compound & space group & functional & remark & result \\
\hline
CrAsS & Pmn21 & r2SCAN+rVV10 & - & maximum eigenvalue of the hole effective-mass tensor 1.50 m0; splitting between the top two valence bands at the VBM 1.08 eV; smallest splitting between the lowest and next conduction bands near the conduction band minimum 0.00 eV; closest approach in energy of the top valence band to the next lower band around the VBM 0.35 eV \\
Tl$_2$TeCl$_6$ & Fm-3m & DFT-r2SCAN & - & maximum eigenvalue of the hole effective-mass tensor 2.809 m0; splitting between the top two valence bands at the VBM 1.06 eV; averaged effective mass of the heavier carrier type (electron or hole) 2.81 m0; average effective mass m* of the heavier charge carrier relative to that of the lighter one 4.75 \\
silver diphosphide & P2$_1$/c & DFT-r2SCAN & - & maximum eigenvalue of the hole effective-mass tensor 0.94 m0; splitting between the top two valence bands at the VBM 0.93 eV; smallest splitting between the lowest and next conduction bands near the conduction band minimum 0.18 eV; closest approach in energy of the top valence band to the next lower band around the VBM 0.66 eV; magnitude of the exchange splitting of the conduction band edge 0.00 eV; magnitude of the exchange splitting of the valence band edge 0.00 eV \\
MgSr$_3$Ge$_2$O$_8$ & P2$_1$/c & DFT-r2SCAN & - & maximum eigenvalue of the hole effective-mass tensor 8.87 m0; splitting between the top two valence bands at the VBM 0.06 eV; smallest splitting between the lowest and next conduction bands near the conduction band minimum 1.61 eV; closest approach in energy of the top valence band to the next lower band around the VBM 0.00 eV; magnitude of the exchange splitting of the conduction band edge 0.00 eV; magnitude of the exchange splitting of the valence band edge 0.00 eV \\
calcium nitride bromide & R-3m & r2SCAN+rVV10 & - & maximum eigenvalue of the hole effective-mass tensor 22.86 m0; splitting between the top two valence bands at the VBM 0.08 eV; smallest splitting between the lowest and next conduction bands near the conduction band minimum 1.41 eV; closest approach in energy of the top valence band to the next lower band around the VBM 0.00 eV; averaged effective mass of the heavier carrier type (electron or hole) 5.69 m0; average effective mass m* of the heavier charge carrier relative to that of the lighter one 9.76 \\
hexagonal zinc indium sulfide & P6$_3$mc & r2SCAN+rVV10 & or more & maximum eigenvalue of the hole effective-mass tensor 50 m0 \\
rock salt strontium telluride & - & r2SCAN+rVV10 & - & maximum eigenvalue of the hole effective-mass tensor 0.65 m0; splitting between the top two valence bands at the VBM 0.00 eV; smallest splitting between the lowest and next conduction bands near the conduction band minimum 2.44 eV; closest approach in energy of the top valence band to the next lower band around the VBM 0.00 eV \\
BeLiP & P4/nmm & DFT-r2SCAN & - & maximum eigenvalue of the hole effective-mass tensor 0.98 m0; splitting between the top two valence bands at the VBM 0.65 eV; smallest splitting between the lowest and next conduction bands near the conduction band minimum 1.18 eV; closest approach in energy of the top valence band to the next lower band around the VBM 0.00 eV; magnitude of the exchange splitting of the conduction band edge 0.00 eV; magnitude of the exchange splitting of the valence band edge 0.00 eV \\